## tristrontium aluminate (Sr₃Al₂O₆) (space group I4/mmm), (0 0 1) surface plane, terminated by O over Sr, from the bulk band edges
r²SCAN results
surface ionization energy: 3.6 eV

## SnPtSe₄ (space group C2/m), freestanding sheet, number of layers: 3
r2SCAN+rVV10 results
surface ionization energy: 5.7 eV

## ZnBe₅Te₆ (11-20) (space group P3m1)
r²SCAN results
surface ionization energy: 5.5 eV

## HfZrS₂Se₂ (space group C2/m), freestanding sheet, number of layers: 3
HSE06+D3(BJ) results
surface ionization energy: 6.5 eV

## MgHg₂Te₃ (3 3 -1) (space group Cc), terminated by MgHg₂Te₃ over MgHg₂Te₃, from the bulk band edges
HSE results
surface ionization energy: 5.6 eV

## barium rhenium hydride (BaReH₉) (space group P6₃/mmc), (10-12) surface plane, terminated by H over 2 H and 2 H, from the bulk band edges
r²SCAN results
surface ionization energy: 6.9 eV

## Ni4TiGeO8 (space group F-43m), (311) surface, ending in half a plane of Ni over 4 O and Ti, from the bulk band edges
HSE results
surface ionization energy: 6.5 eV

## alpha-strontium metatantalate (2 0 1)
r²SCAN results
surface ionization energy: 6.0 eV

## BaIrGaO₆ (11-20) (space group P312), t_film = 7.8 Å
HSE results
surface ionization energy: 6.9 eV

## Cd₄BeS₅ (2 1 0) (space group I-4), terminated by S over Cd₄BeS₃, from the bulk band edges
r²SCAN results
surface ionization energy: 6.4 eV

## Mg₅Ni₃O₈ (01-12) (space group R-3m), terminated by Mg₂Ni₂O₄ over Mg₃NiO₄, from the bulk band edges
HSE results
surface ionization energy: 5.8 eV

## chalcopyrite zinc germanium diarsenide (1 0 1), terminated by a half-occupied layer of As over Zn, As and Ge, from the bulk band edges
r²SCAN results
surface ionization energy: 4.7 eV

## Cu2In2Se3S (space group C2), (20-1) surface, ending in Se over In, from the bulk band edges
HSE results
surface ionization energy: 5.6 eV

## stannite CuZn₂InSe₄ (1 1 0), terminated by CuInSe₂ over Se, from the bulk band edges
r²SCAN results
surface ionization energy: 5.2 eV

## TlInTiF₆ (0 1 0) (space group Cm), t_film = 6.0 Å
GGA-PBEsol results
surface ionization energy: 6.1 eV

## Sr₃ScSb₃ (0 0 1) (space group P2₁/c), terminated by Sr over Sb, from the bulk band edges
HSE results
surface ionization energy: 3.6 eV

## α-nickel(II) molybdate (0 0 1), terminated by 2 O over Ni, 2 O (out of 3 O) and 2 Mo, from the bulk band edges
r2SCAN+U results
surface ionization energy: 7.5 eV

## dipotassium tetrachlorozincate (K₂ZnCl₄) (space group Pna2₁), (1 1 0) surface plane, terminated by 2 Cl over K, from the bulk band edges
r2SCAN+rVV10 results
surface ionization energy: 6.7 eV

## Rb₂MgCl₂I₂ (1 0 0) (space group I4/mmm), t_film = 10.2 Å
GGA-PBEsol results
surface ionization energy: 5.5 eV

## YWO4 (space group Cmmm), (111) surface, ending in O over O and YW, from the bulk band edges
HSE results
surface ionization energy: 4.9 eV

## Cs4PbO4 (space group P21/c), (101) surface, ending in 2 O over O, from the bulk band edges
r2SCAN+rVV10 results
surface ionization energy: 3.8 eV

## aluminium antimonide (AlSb), (1 1 0) surface plane
r²SCAN results
surface ionization energy: 5.1 eV
observed: surface ionisation energy = 5.22 eV (single crystal, (110) face, 2e+17 carriers per cm³, 300 K, p-type, photoemission threshold)

## barium tellurate (BaTeO₄) (space group P2₁/c), (0 0 1) surface plane, t_film = 13.5 Å
r²SCAN results
surface ionization energy: 5.6 eV

## Cs₃MgH₅ (1 1 0) (space group I4/mcm), terminated by a half-occupied layer of Cs₂H₂ over Cs, from the bulk band edges
HSE results
surface ionization energy: 3.8 eV

## C₈H₈DyNO₉ (1 0 0) (space group P-1), terminated by H (out of HO) over H, H, O (out of HO) and CH, from the bulk band edges
HSE results
remark: 4f levels left out
surface ionization energy: 6.2 eV

## hafnium zirconate (HfZrO₄) (space group Cmmm), (0 1 0) surface plane, terminated by O over HfZrO₂, from the bulk band edges
HSE results
surface ionization energy: 8.5 eV

## FrNaH₂ (1 0 0) (space group P4/nmm), t_film = 4.5 Å
HSE results
surface ionization energy: 4.4 eV

## Mg₃CdS₄ (1 1 0) (space group P-43m), terminated by Mg₂S₂ over MgCdS₂, from the bulk band edges
HSE results
surface ionization energy: 7.0 eV

## SiB3 (space group Imma), (011) surface, ending in 2 B over SiB3, from the bulk band edges
r²SCAN results
surface ionization energy: 6.2 eV

## In₂Ga₃P₃S₃ (0 1 0) (space group Pmm2)
r²SCAN results
surface ionization energy: 6.1 eV

## Ba₃In₂O₅F₂ (1 0 0) (space group I4/mmm), terminated by Ba₃In₂O₅F₂ over Ba₃In₂O₅F₂, from the bulk band edges
HSE results
surface ionization energy: 4.4 eV

## Bi2MgS4 (space group C2/m), (31-2) surface, ending in S over Bi, from the bulk band edges
r²SCAN results
surface ionization energy: 5.4 eV